DFT results

AgIn3SbAsSe2 in No. 6, SL with (m, n) = (2, 2) by PET-OMAD-S (machine-learned potential) → heat of formation -0.23 eV atom⁻¹